First-principles data

When cadmium replacing aluminum (site 2 of 7) in triclinic Al4Mo (space group P1) (1-in-24 replacement) is calculated with PET-OMat-S (machine-learned potential), the substitution energy is 1.44 eV.
When hexagonal Cr6P4U(0001) surface (space group P-6m2) (outermost layer UCr3P, subsurface Cr3P3 and, on the other side, outermost layer Cr3P3, subsurface UCr3P) is calculated with r2SCAN, the mean surface energy is 1.82 J/m² and the mean tensile surface stress averaged over directions is 0.0 N/m.
When orthorhombic MoPt2 (space group Immm) is calculated with BEEF-vdW, the density of states within about 0.2 eV of the Fermi level is 0.676 states/eV per atom and the mean Fermi velocity is 4.861 10⁵ m/s.
We ran r2SCAN on orthorhombic BCV2 (space group Cmcm) and found that its volume is 9.1 Å³/atom.
We ran MACE-MPA-0 (machine-learned potential) on BaIr2Ni (space group R-3m) and found that its lowest optical phonon at the zone centre (negative if imaginary) is -28.09 cm⁻¹.
When β-zirconium chloronitride is calculated with r²SCAN+rVV10, the shear modulus is 26.6 GPa, the Young's modulus is 68.7 GPa, the Poisson ratio is 0.29, the density is 4.50 g/cm³, the hydrostatic bulk modulus is 39.8 GPa and the universal anisotropy index is 4.5.
We ran r²SCAN shifted to the HSE06 gap on monoclinic CsIrO8P2 (space group C2/m) and found that its refractive index at 589 nm (at 10° from b) is 4.43, its refractive index at 589 nm (at 36° from a) is 2.12 and its refractive index at 589 nm (at 28° from c) is 2.44.
When monoclinic CLa2NNi4Sb2 (space group C2/m) (ε_[010] = +0.75%, uniaxial) is calculated with r2SCAN, the density of states within about 0.2 eV of the Fermi level is 0.675 states/eV per atom, the energy relative to the unstrained cell is 0.326 meV/atom and the uniaxial stress, positive in tension is 0.876 GPa.
When high-temperature hexagonal barium aluminum oxide (ε_[1-100] = +1.5%, uniaxial) is calculated with PET-MAD-S 1.6+D3(BJ) (machine-learned potential), the lowest optical phonon at the zone centre (negative if imaginary) is 58.73 cm⁻¹.
When orthorhombic Al2CoY (space group Cmcm) is calculated with r2SCAN, the elastic constant (C44) is 59.2 GPa, the elastic constant (C55) is 97.1 GPa and the elastic constant (C66) is 37.8 GPa.
We ran r2SCAN on trigonal NaO6TeV (space group P-31c) and found that its hole mass (in the ab plane) is 4.9 m_e and its hole mass (along c) is 6.0 m_e.
When monoclinic PbPd2Sr2 (space group C2/c) is calculated with r2SCAN, the nearest neighbours (Pd–Pd) is 2.73 Å, the nearest neighbours (Pd–Pb) is 2.81 Å and the nearest neighbours (Sr–Pd) is 3.20 Å.
When negative charge carriers (e⁻) in monoclinic AgCdInS3 (space group Cm) is calculated with r²SCAN + spin-orbit coupling (remark: The undoped crystal's own electrons and holes change the coefficient by 10 μV/K or more up to 10¹⁸ per cm³ at 900 K, and the second set's often at heavier doping and lower temperature too. Those values hang on the gap, and on giving electrons and holes the same relaxation time. r2SCAN usually makes a gap too narrow. HSE06 gives these bands a gap of 1.25 eV), the Seebeck coefficient at 600 K (doping 1e+18 per cm³) is -334 μV/K, the Seebeck coefficient at 600 K (doping 1e+19 per cm³) is -159 μV/K and the Seebeck coefficient at 600 K (doping 1e+20 per cm³) is -53 μV/K.
We ran r²SCAN+rVV10 on monoclinic C7H4INO4 (space group P2_1/c) and found that its nearest neighbours (H–O) is 1.00 Å, its nearest neighbours (C–H) is 1.08 Å, its nearest neighbours (C–O) is 1.23 Å, its nearest neighbours (O–N) is 1.23 Å, its nearest neighbours (C–C) is 1.38 Å and its nearest neighbours (C–I) is 2.09 Å.
We ran r2SCAN on tetragonal Ge2O7Sr3 (space group I4/mmm) and found that its rms displacement at 298 K (Sr, c) is 0.064 Å, its rms displacement at 298 K (Sr, perpendicular to c) is 0.071 Å, its rms displacement at 298 K (Ge, c) is 0.054 Å, its rms displacement at 298 K (Ge, perpendicular to c) is 0.052 Å, its rms displacement at 298 K (O, c) is 0.078 Å and its rms displacement at 298 K (O, perpendicular to c) is 0.079 Å.
We ran PBEsol on RbRhSe2 (space group R-3m) and found that its lowest optical phonon at the zone centre (negative if imaginary) is 74.83 cm⁻¹.
When orthorhombic O7SbTb3 (space group Cmcm) is calculated with r2SCAN, the hole mass (along a) is 0.77 m_e, the hole mass (along b) is 3.0 m_e and the hole mass (along c) is 3.5 m_e.
When orthorhombic B3CoV (space group Cmcm) is calculated with r2SCAN, the energy of formation is -0.60 eV/atom.
When rhombohedral Ge5Sn2Te7 (space group R-3m) is calculated with PET-OMAD-S (machine-learned potential), the volume is 27.1 Å³/atom.
We ran r²SCAN + spin-orbit coupling on rhombohedral Cl6InKTl2 (space group R-3) and found that its valence spin splitting is 0.00 meV, its valence spin splitting coefficient α is 0.00 eV Å, its conduction spin splitting is 0.00 meV and its conduction spin splitting coefficient α is 0.00 eV Å.
We ran r²SCAN+rVV10 on LaScO3 (100) (orthorhombic perovskite type) covered by CuZn (110) (remark: this method failed a lab check: a work of adhesion's change between two substrates) and found that its work of separation is 1.11 J/m², its work of adhesion (at most twice the metal's surface energy) is 1.11 J/m² and its contact angle is 108 degrees.
When tetragonal AgF2LiPb2Te2 (space group P-4m2) is calculated with PET-MAD-S 1.6 (machine-learned potential), the lowest optical phonon at the zone centre (negative if imaginary) is 12.19 cm⁻¹.
We ran PBEsol+DMFT on trigonal S4Te2V2W (space group P3m1) and found that its largest lasting moment of a d shell in the paramagnet is 0.564 μB, its largest instantaneous moment of a d shell is 1.836 μB and its mass enhancement of the quasiparticles is 1.524.
We ran r²SCAN+rVV10 on monoclinic GePd5 (space group C2/m) and found that its energy of formation is -0.32 eV/atom.
When monoclinic HgS3Zn2 (space group P2_1) is calculated with r2SCAN, the hole mass (harmonic mean over directions) is 0.437 m_e.
We ran r²SCAN+rVV10 with HSE06 band edges on N on Se's site in YBiSe3 (space group P21/m) (site 2e at 0.98 0.25 0.66, in the growth that favours it most) (remark: further charges may be stable) and found that its formation energy with Fermi level at valence band top (charge +1) is 2.90 eV and its formation energy with Fermi level at valence band top (charge -1) is 3.07 eV.
We ran r2SCAN on orthorhombic OSb2Se2 (space group Cmc2_1) and found that its energy of formation is -0.54 eV/atom.
We ran DD-RSH-CAM on a vacancy on the tellurium sublattice in tetragonal ordered CuGa0.5Al0.5Te2 (space group I-4) (remark: further charges may be stable) and found that its transition level above valence band (+2/0) is 0.12 eV, its transition level below conduction band (+2/0) is 1.78 eV, its transition level above valence band (0/-2) is 1.25 eV and its transition level below conduction band (0/-2) is 0.65 eV.
When monoclinic BaO8P2Pt (space group C2/m) is calculated with r2SCAN, the shear modulus is 40.5 GPa, the Young's modulus is 103 GPa, the Poisson ratio is 0.27, the density is 5.34 g/cm³, the hydrostatic bulk modulus is 65.1 GPa and the universal anisotropy index is 0.97.
When orthorhombic CuEuPrS3 (space group Pnma) is calculated with r2SCAN, the mean Bader charge (Pr) is 1.93 e, the mean Bader charge (Eu) is 1.52 e, the mean Bader charge (Cu) is 0.40 e and the mean Bader charge (S) is -1.28 e.
When FeAlN2 (space group P-4m2) (temperature: 300) is calculated with r2SCAN, the share of the heat-carrying phonons' scattering that is by four-phonon collisions at 300 K by the Boltzmann equation in r2SCAN is 3.4 % and the free path beyond which half of the heat is carried at 300 K by the Boltzmann equation in r2SCAN is 383.6 nm.
When zirconium replacing yttrium in cubic yttrium(III) oxide is calculated with HSE06, the net spin moment (charge +1) is 0 μB, the net spin moment (charge 0) is 1 μB and the net spin moment (charge -1) is 0 μB.